Calculated properties

compound  symmetry  method  result
KRb₅Au₂Br₄  No. 12  PET-MAD-S 1.6 (machine-learned potential)  conventional cell volume 980.7 Å³; number of atoms in the cell 24; volume per atom 40.86 Å³
TiTcRuSb  F-43m  r2SCAN+rVV10  conventional cell volume (Z = 4) 244.6 Å³
InAl₄Sb₂P₃  No. 8  PBEsol+D3(BJ)  conventional cell volume 477.2 Å³; number of formula units Z 2
Cd₂HgZnS₄  No. 6  DFT-LDA  conventional cell volume 184.3 Å³; number of formula units Z 1
TiNbGeC  No. 164  DFT (PBEsol)  conventional cell volume 108.5 Å³; number of atoms in the cell 8
La₂CuBiS₅  No. 46  r2SCAN meta-GGA  conventional cell volume (36 atoms) 790.0 Å³; volume per atom 21.94 Å³
Si  Ia-3  DFT-LDA  conventional cell volume (16 atoms) 284.8 Å³
ScNi₃  No. 166  r2SCAN meta-GGA  conventional cell volume (hexagonal axes, 36 atoms) 464.0 Å³
Hf₂Rh₂BiSb  No. 6  r2SCAN meta-GGA  conventional cell volume (24 atoms) 505.4 Å³
Pt₃In₂S₂  No. 166  DFT (PBEsol)  conventional cell volume (hexagonal axes) 395.0 Å³; number of atoms in the cell 21; volume per atom 18.81 Å³
Fe₂PtPd  No. 123  EAM (force field)  conventional cell volume 52.25 Å³; number of atoms in the cell 4; volume per atom 13.06 Å³
LaYAgCu  No. 99  PET-MAD-S 1.6 (machine-learned potential)  conventional cell volume (4 atoms) 94.99 Å³
ordered Ga₀.₈Al₀.₂As  No. 82  r2SCAN meta-GGA  conventional cell volume (20 atoms) 455.6 Å³
Hf₂Ta₄SiGe₃  No. 38  PET-MAD-S 1.6 (machine-learned potential)  conventional cell volume 337.4 Å³; number of formula units Z 2
MgCu  No. 221  r2SCAN meta-GGA  conventional cell volume 30.36 Å³; number of atoms in the cell 2
Rb₂Na₃(CN₂)₂(N₃)  No. 69  DFT (PBEsol)  conventional cell volume (56 atoms) 834.4 Å³